Calculations on Fe2Rh3Pt2 (space group C2/m) with PET-OMat-S (machine-learned potential) (remark: not the ground state) yield a cell volume V (14 atoms) of 197.3 Å³ and a volume per atom of 14.09 Å³. With r2SCAN+rVV10, we obtain for Tl₁₃Sb₅O₂ (space group P2/c) a cell volume V of 1117 Å³ and a number of formula units Z of 2.